DFT results

PET-OMAD-S+D3(BJ) (machine-learned potential) run on lead tetrafluoride (PbF4) [I4/mmm] finished: cell volume V (10 atoms) = 147.5 Å³
DFT-r2SCAN run on Cu2InGaSe4 [I-4] finished: unit cell volume (16 atoms) = 370.7 Å³
RPBE+D3 run on β-lithium nitride finished: unit cell volume = 66.92 Å³, number of formula units Z = 2
DFT-PBEsol run on Fr2MoOCl5 [I4mm] finished: unit cell volume (18 atoms) = 546.9 Å³
DFT-r2SCAN run on TiGe3O8 [C2/m] finished: cell volume V (Z = 2) = 230.2 Å³, volume per atom = 9.590 Å³
DFT-PBE run on O3-RuNaO2 finished: conventional cell volume (hexagonal axes) = 133.3 Å³, number of atoms in the cell = 12, volume per atom = 11.11 Å³
DFT-PBEsol run on manganese disulfide (MnS2) [Pa-3] finished: unit-cell volume = 160.7 Å³, number of formula units Z = 4
r2SCAN+rVV10 run on CrMg2PSe [P4/nmm] finished: unit cell volume = 177.4 Å³, number of formula units Z = 2
DFT-HSE06 run on ZnGa2Al2As4S [R3m] finished: cell volume (hexagonal axes, Z = 3) = 672.9 Å³
DFT-r2SCAN run on ReFeLa2N6 [Fm-3m] finished: unit cell volume (40 atoms) = 466.8 Å³
DFT-HSE06 run on lutetium pyrogermanate (Lu2Ge2O7) [C2/m] finished: volume of the conventional unit cell = 300.5 Å³, number of atoms in the cell = 22
DFT-r2SCAN run on CuPdY3 [R3] finished: unit cell volume (hexagonal axes) = 1094 Å³, number of formula units Z = 9